{"formula": "SrMgAgAl2", "sg": "Imm2", "case": "on the lattice of SrMgInAl2", "xc": "HSE", "calculated bandgap [eV]": 0.0}
{"formula": "Cl6LiSrTm", "sg": "P-31c", "xc": "r2SCAN+rVV10", "electric field gradient Vzz at Li [×10²¹ V/m²]": -0.014, "EFG asymmetry parameter η at the Li site": 0.00, "Li quadrupolar coupling magnitude [MHz]": 0.014, "highest NQR transition frequency for Li [MHz]": 0.007, "electric field gradient Vzz at Sr [×10²¹ V/m²]": -0.45, "EFG asymmetry parameter η at the Sr site": 0.00}
{"formula": "Ag2Ga2TeSe3", "sg": "C2", "case": "electrons", "xc": "r2SCAN with spin–orbit coupling", "peak thermoelectric power factor per relaxation time at 300 K [×10¹⁰ W/(m K² s)]": 1.2, "peak thermoelectric power factor per relaxation time at 600 K [×10¹⁰ W/(m K² s)]": 3.3, "peak thermoelectric power factor per relaxation time at 900 K [×10¹⁰ W/(m K² s)]": 5.9}
{"formula": "Ba2Ga2SrZn2", "sg": "R-3m", "case": "neutral Ba antisite on the Sr site (Ba_Sr), 28 atoms per supercell", "xc": "GGA-PBEsol", "N(E) within ~0.4 eV of EF [states/eV per atom]": 0.892}